Calculated properties

r2SCAN predicts that LuNiSi2 (Cmcm) has a states at the Fermi level per eV per atom of its element (Lu 5d) of 0.45, a states at the Fermi level per eV per atom of its element (Lu 4f) of 0.003, a states at the Fermi level per eV per atom of its element (Ni 3d) of 0.29 and a states at the Fermi level per eV per atom of its element (Si 3p) of 0.18. r2SCAN gives Pd2Sc3Zn9 (Immm) a states at the Fermi level per eV per atom of its element (Sc 3d) of 1.31, a states at the Fermi level per eV per atom of its element (Pd 4d) of 0.17 and a states at the Fermi level per eV per atom of its element (Zn 3d) of 0.011. r2SCAN gives RuSn4Zn (I4/mcm) a states at the Fermi level per eV per atom of its element (Ru 4d) of 0.52, a states at the Fermi level per eV per atom of its element (Zn 3d) of 0.002, a states at the Fermi level per eV per atom of its element (Sn 5s) of 0.084 and a states at the Fermi level per eV per atom of its element (Sn 5p) of 0.12. r2SCAN gives InRhRu2Sc4 (R-3m) a states at the Fermi level per eV per atom of its element (Sc 3d) of 0.50, a states at the Fermi level per eV per atom of its element (Ru 4d) of 0.44, a states at the Fermi level per eV per atom of its element (Rh 4d) of 0.29, a states at the Fermi level per eV per atom of its element (In 5s) of 0.065 and a states at the Fermi level per eV per atom of its element (In 5p) of 0.55.